r²SCAN+rVV10 predicts that CuGePS (R3m) has a magnetic moment of 0.00 μB/formula unit.
r²SCAN+rVV10 predicts that RbCdBr3 (C2/c) has a net moment of 0.00 μB/formula unit.
DFT-r2SCAN predicts that La2YScO6 (R3) has a magnetic moment of 0.00 μB per formula unit.
r²SCAN+rVV10 predicts that B$_{12}$Se$_6$S$_{12}$ (R-3) has a total spin moment of 0.00 μB per formula unit.
DFT-r2SCAN gives Ba$_2$CaBi$_2$CuF$_{14}$ (C2/c) a net magnetic moment of 1.0 μB/formula unit.
DFT-r2SCAN gives CeRuAsH (P4/nmm) a magnetic moment of 0.00 μB/formula unit.
r²SCAN+rVV10 gives TlPb$_2$F$_7$ (C2/m) a total magnetic moment of 0.00 μB/formula unit.
DFT-r2SCAN predicts that Ni2AlO4 (Fd-3m) has a net magnetic moment of 3.00 μB/formula unit.
DFT-r2SCAN gives Co$_3$Cu (P-6m2) (remark: another spin order may be lower) a net magnetic moment of 5.37 μB per formula unit.
r²SCAN+rVV10 predicts that Hf3ZrO8 (I-42m) has a net moment of 0.00 μB/formula unit.
LAK predicts that CsCl-type FeCo has a net moment of 4.87 μB/formula unit.
DFT-r2SCAN predicts that ZrTiFe$_4$ (P-3m1) has a total spin moment of 7.07 μB per formula unit.